LiThCu4 (P6_3mc); r²SCAN; net magnetic moment: 0.00 μB per formula unit
BaGa2SiS6 (P1); PBE; total spin moment per formula unit: 0.00 μB
SrInGaP2 (P6_3mc); r²SCAN; net moment per formula unit: 0.00 μB
Fr3NiO2(O2)2 (P-1); r2SCAN+U; net magnetic moment per f.u.: 3.0 μ_B
CrI2F2 (Cmmm); r2SCAN+U+rVV10; magnetic moment: 0.00 μB per formula unit
LiPaO3 (I4_1/amd); PBE; net moment per formula unit: 0.00 μB
YCuC (P4_2/mmc); r²SCAN; magnetic moment: 0.00 μB per formula unit
Mn2Pd5Au5 (C2/m); r2SCAN+rVV10; total spin moment: 9.36 μB/formula unit
ScHf2NbAu2 (P4/mmm); r²SCAN; magnetic moment per formula unit: 0.00 μB
La2Y3Si4 (P21/c); r²SCAN; net magnetic moment per f.u.: 1.08 μ_B
LiV2O5 (Pmn2_1); r2SCAN+U; magnetic moment per formula unit: 0.00 μB
In3GaN4 (Cm); r²SCAN; total spin moment: 0.00 μB per formula unit